DFT results

Li3Cu2AlSi2S8 [P21, monoclinic] by hybrid DFT (HSE06) -> volume of the unit cell 610.2 Å³, number of formula units Z 2
In4Hf3O12 [P1] by MACE-MPA-0 (machine-learned potential) -> unit cell volume 239.0 Å³, number of atoms in the cell 19
ZnZrRuRh [F-43m, cubic] by hybrid DFT (HSE06) -> unit cell volume (16 atoms) 244.7 Å³
ZrO2 [Pbcn] by rigid-ion Morse (force field) -> volume of the unit cell 151.6 Å³, number of atoms in the cell 12, volume per atom 12.63 Å³
CrPt5 [Pm, monoclinic] by hybrid DFT (HSE06) (remark: doubtful: this method may have relaxed the cell to another structure than the given one) -> unit cell volume 91.26 Å³, number of atoms in the cell 6
Ba2TeCl2 [P-3m1] by r2SCAN+rVV10 -> conventional cell volume 183.1 Å³, number of formula units Z 1, volume per atom 36.61 Å³
ScPdIn2 [I4/mmm, tetragonal] by DFT (r2SCAN) -> unit cell volume (16 atoms) 323.2 Å³
Ca6Sn2NF [Fm-3m] by DFT (r2SCAN) -> cell volume 935.6 Å³, number of formula units Z 4, volume per atom 23.39 Å³
BiSi2O4 [C2] by DFT (r2SCAN) -> cell volume 2383 Å³, number of atoms in the cell 140
BP [P63/mmc] by DFT (LDA) -> conventional cell volume 39.88 Å³, number of atoms in the cell 4, volume per atom 9.969 Å³
BaSrNiF6 [P3m1, trigonal] by DFT (r2SCAN) -> unit-cell volume (Z = 1) 121.4 Å³
Li6CSe [P-6m2, hexagonal] by DFT-PBEsol (remark: doubtful) -> conventional cell volume 103.9 Å³, number of formula units Z 1
CeIr2B2C [I4/mmm] by DFT-PBEsol -> cell volume 150.1 Å³, number of formula units Z 2, volume per atom 12.51 Å³
U2PdC2 [I4/mmm, tetragonal] by MACE-MPA-0 (machine-learned potential) -> cell volume 153.3 Å³, number of atoms in the cell 10
KB2F7 [C2, monoclinic] by DFT-PBE -> cell volume V (20 atoms) 398.0 Å³
Na2AgSb [Cmcm, orthorhombic] by r2SCAN+rVV10 -> unit cell volume (16 atoms) 410.7 Å³
MoW2Ge [Ama2, orthorhombic] by DFT (r2SCAN) -> unit cell volume 244.0 Å³, number of atoms in the cell 16
NdNi2P4 [Fddd] by DFT-PBE -> unit cell volume (56 atoms) 921.2 Å³
ZrSiO4 [I41/amd, tetragonal] by DFT-PBEsol -> cell volume 262.2 Å³, number of atoms in the cell 24, volume per atom 10.92 Å³
FeNiF6 [R-3, rhombohedral] by DFT (r2SCAN) -> volume of the conventional unit cell (hexagonal axes, 24 atoms) 278.7 Å³, volume per atom 11.61 Å³
spinel CuRh2S4 [Fd-3m] by vdW-DF2 -> unit-cell volume 1056 Å³, number of formula units Z 8, volume per atom 18.85 Å³
SiBiSe3 [R-3] by optPBE-vdW -> cell volume (hexagonal axes) 865.3 Å³, number of atoms in the cell 30
CsNdTe4 [P4/nbm] by r2SCAN+rVV10 -> unit-cell volume 457.9 Å³, number of atoms in the cell 12, volume per atom 38.16 Å³
MoPt [P4/mmm, tetragonal] by hybrid DFT (HSE06) -> unit-cell volume 29.87 Å³, number of atoms in the cell 2